First-principles data

Task: estimate the PBEsol result for Pt₂Rh (I4/mmm, no. 139).
Answer: cell volume 87.14 Å³ and number of formula units Z 2

Task: estimate the PBE result for VBeC (P4/nmm, no. 129).
Answer: unit cell volume (Z = 2) 47.70 Å³

Q: What does PBEsol give for Ti₃Se₄S₂ (P3̄m1, no. 164)?
A: The unit-cell volume (Z = 1) is 178.8 Å³.

Q: What does MACE-MPA-0 (machine-learned potential) give for IrCo₂Ni₂ (P4/n, no. 85)?
A: The volume of the conventional unit cell is 236.1 Å³, the number of formula units Z is 4 and the volume per atom is 11.80 Å³.

Task: estimate the HISS result for Ca₂BiSb₂ (Immm, no. 71).
Answer: volume of the unit cell 304.3 Å³ and number of formula units Z 2

Q: What does r2SCAN give for MgNiSi (Pnma, no. 62)?
A: The cell volume V is 168.7 Å³ and the number of formula units Z is 4.

Task: estimate the MACE-MPA-0 (machine-learned potential) result for wurtzite CdS (P63mc).
Answer: unit-cell volume (4 atoms) 105.3 Å³

Q: What does r2SCAN give for BaAlBO₄ (R3c, no. 161)?
A: The unit cell volume (hexagonal axes, 42 atoms) is 567.4 Å³.

Task: estimate the r2SCAN+D3(BJ) result for In3GaSe3S (Pm).
Answer: unit-cell volume 219.2 Å³ and number of atoms in the cell 8

Q: What does PET-OMat-S (machine-learned potential) give for Co₃PdGeSi₃ (Pm, no. 6)?
A: The cell volume V is 103.6 Å³ and the number of formula units Z is 1.

Q: What does r2SCAN give for Au₃In (Pmmn, no. 59)?
A: The cell volume is 147.2 Å³, the number of formula units Z is 2 and the volume per atom is 18.40 Å³.

Task: estimate the r2SCAN result for GaTc₃O₁₂ (R3c, no. 161).
Answer: conventional cell volume (hexagonal axes, Z = 6) 1687 Å³

Q: What does r2SCAN0 give for Ca₇CuMg₁₆F₄₈ (C2/m, no. 12)?
A: The unit cell volume is 1820 Å³ and the number of atoms in the cell is 144.

Task: estimate the r2SCAN result for Ca₃AuN (Pm3̄m, no. 221).
Answer: unit-cell volume (Z = 1) 110.9 Å³

Q: What does HSE06 give for PbSnTe₂ (Pmm2, no. 25)?
A: The unit cell volume is 401.9 Å³, the number of atoms in the cell is 12 and the volume per atom is 33.49 Å³.

Q: What does HSE06+D3 give for Tl₂Se (P3̄m1, no. 164)?
A: The cell volume V is 91.26 Å³ and the number of formula units Z is 1.